According to DFT (r2SCAN), orthorhombic LaAg2Zn (#63) has a mean Bader charge on lanthanum atoms of 1.50 e, a mean Bader charge on silver atoms of -0.64 e and a mean Bader charge on zinc atoms of -0.21 e.